crystal & space group & theory & result \\
\hline
Sr2PbB3P3O15 & C2 & HSE06 & unit cell volume (Z = 2) 564.9 Å³ \\
indium gallium aluminum nitride (InGa6AlN8) & P-42m, No. 111 & PBEsol & unit cell volume 193.0 Å³; number of formula units Z 1 \\
ScAlO3 perovskite & - & HSE06 & cell volume V 185.0 Å³; number of formula units Z 4 \\
In4SnSb2Se & I-42m, No. 121 & r2SCAN & volume of the conventional unit cell 547.7 Å³; number of formula units Z 2; volume per atom 34.23 Å³ \\
Ti2Nb3Ru5 & P4/mmm & PET-MAD-S 1.6 (machine-learned potential) & unit cell volume 154.5 Å³; number of formula units Z 1; volume per atom 15.45 Å³ \\
Pd5AuSb & P4/mmm & r2SCAN & cell volume 119.2 Å³; number of formula units Z 1; volume per atom 17.03 Å³ \\
Ba2Al3InSe4Te4 & Pm, No. 6 & PET-MAD-S 1.6 (machine-learned potential) & cell volume 470.6 Å³; number of formula units Z 1 \\
gallium indium arsenide (GaInAs2) & R-3m, No. 166 & r2SCAN & volume of the unit cell (hexagonal axes) 250.8 Å³; number of formula units Z 3 \\
BiInO2S & P4mm, No. 99 & r²SCAN+D3(BJ) & cell volume 90.88 Å³; number of formula units Z 1 \\
AgNi3Cu2 & P-3m1 & PET-OMat-S (machine-learned potential) & unit cell volume (Z = 2) 146.1 Å³; volume per atom 12.17 Å³ \\
ordered In0.25Ga0.75Se & P1, No. 1 & PBE+D3(BJ) & conventional cell volume 190.4 Å³; number of atoms in the cell 8 \\
CrCo3 intermetallic & Pm-3m, No. 221 & rSCAN & conventional cell volume (Z = 1) 40.57 Å³; volume per atom 10.14 Å³ \\
BaNi3Zn2 & P6/mmm & TM & conventional cell volume (6 atoms) 95.14 Å³ \\
TiGeSi & F222, No. 22 & MACE-MPA-0 (machine-learned potential) & volume of the unit cell (Z = 8) 361.3 Å³; volume per atom 15.05 Å³ \\
scandium aluminum oxide (Sc3AlO6) & Cmc21, No. 36 & HSE06 & unit cell volume (40 atoms) 433.6 Å³ \\
ZrScCu2Si2 & P21/m & r2SCAN & unit-cell volume (12 atoms) 186.0 Å³; volume per atom 15.50 Å³ \\